First-principles data

Mg3O2(SeO3) (P21/c); r²SCAN+rVV10; cell volume V (Z = 4): 376.6 Å³
AgCuTl2S4 (I-4); PET-OMAD-S (machine-learned potential); cell volume V: 373.0 Å³; number of atoms in the cell: 16; volume per atom: 23.31 Å³
Zn2SiO4-II; PET-OMat-S (machine-learned potential); cell volume V: 330.7 Å³; number of formula units Z: 4
CuCd2GaSe4 (copper cadmium gallium selenide) (I-42m, no. 121); DFT (PBEsol); cell volume V (Z = 2): 394.0 Å³; volume per atom: 24.62 Å³
Cu2CdSnTeSe3 (Cm, no. 8); r²SCAN+rVV10; cell volume V (16 atoms): 408.0 Å³
BiSb (bismuth antimonide) (Pm-3m, no. 221); r2SCAN meta-GGA; cell volume V (2 atoms): 58.53 Å³
BaIr2BP (I4mm, no. 107); vdW-DF; cell volume V (10 atoms): 195.2 Å³
ordered Ta1.5Nb1.5Pt (R32, no. 155); DFT (PBEsol); cell volume V (hexagonal axes): 405.0 Å³; number of atoms in the cell: 24
Ba3Pt8In (R3m); r2SCAN meta-GGA; cell volume V (hexagonal axes): 736.9 Å³; number of atoms in the cell: 36; volume per atom: 20.47 Å³
ordered CdS0.2Se0.8 (I-4m2, no. 119); SOGGA; cell volume V: 544.7 Å³; number of atoms in the cell: 20
Ca2IClF2 (P4mm); r²SCAN+rVV10; cell volume V (6 atoms): 121.9 Å³
Mg-Hf-Pt compound MgHf2Pt2 (Immm, no. 71); DFT (PBEsol); cell volume V: 183.5 Å³; number of atoms in the cell: 10
ordered Cd0.25Mg0.75S0.75Te0.25 (R3m, no. 160); PET-OMat-S (machine-learned potential); cell volume V (hexagonal axes): 631.5 Å³; number of atoms in the cell: 24; volume per atom: 26.31 Å³
Cu-Ru compound CuRu3 (P4/mmm, no. 123); r2SCAN meta-GGA; cell volume V: 52.55 Å³; number of formula units Z: 1
Ir2SnPb3 (Pn-3m); r²SCANh; cell volume V: 279.5 Å³; number of atoms in the cell: 12
Bi2S3 (bismuth sulfide) (R-3c, no. 167); MACE-MPA-0 (machine-learned potential); cell volume V (hexagonal axes): 851.5 Å³; number of atoms in the cell: 30; volume per atom: 28.38 Å³
CsSc3Bi2Te2 (R-3m); r²SCAN+rVV10; cell volume V (hexagonal axes): 742.8 Å³; number of formula units Z: 3; volume per atom: 30.95 Å³
Ta3Sb (Pm-3n); SevenNet-0 (machine-learned potential); cell volume V (8 atoms): 149.1 Å³; volume per atom: 18.63 Å³
Ti-W compound TiW3 (Fm-3m, no. 225); DFT (PBEsol); cell volume V: 248.4 Å³; number of atoms in the cell: 16; volume per atom: 15.53 Å³
Y-Fe-In compound Y5Fe2In4 (Pbam, no. 55); r2SCAN meta-GGA; cell volume V (22 atoms): 532.6 Å³
Mo-Pd-Cu-Ag compound MoPd5CuAg (Fmm2, no. 42); DFT (PBEsol) (remark: doubtful: it relaxed to a cell whose proportions differ from the given one's by over 8%); cell volume V: 463.1 Å³; number of formula units Z: 4
Y2PF3 (Cmmm, no. 65); r2SCAN meta-GGA; cell volume V: 286.6 Å³; number of atoms in the cell: 12
Mg2Ni5GeB2 (P4/mbm); r2SCAN meta-GGA; cell volume V (Z = 2): 218.2 Å³; volume per atom: 10.91 Å³
V-Ni compound VNi5 (C2/m, no. 12); MACE-MPA-0 (machine-learned potential); cell volume V: 133.9 Å³; number of formula units Z: 2
Co-Pt-Ni compound CoPtNi6 (Fm-3m, no. 225); DFT (PBEsol); cell volume V: 355.0 Å³; number of formula units Z: 4
W3SO12 (Pmmm, no. 47); DFT (PBE); cell volume V: 203.2 Å³; number of atoms in the cell: 16; volume per atom: 12.70 Å³
famatinite-type In3GaAs4 (I-42m, no. 121); DFT (PBEsol); cell volume V: 428.0 Å³; number of formula units Z: 2
tetragonal CsHF2; PET-MAD-S 1.6 (machine-learned potential); cell volume V (16 atoms): 289.8 Å³
19H-SiC; MEAM (force field); cell volume V (Z = 19): 393.4 Å³; volume per atom: 10.35 Å³
Ca-Rh-Zn compound CaRhZn2 (Cmcm, no. 63); HSE06 hybrid DFT; cell volume V: 310.5 Å³; number of atoms in the cell: 16
Heusler Ni2MnSn (Fm-3m); AM05; cell volume V (Z = 4): 214.0 Å³
Sr2HfNbO6 (strontium hafnium niobium oxide) (P4/mmm, no. 123); DFT (PBE); cell volume V (Z = 1): 137.9 Å³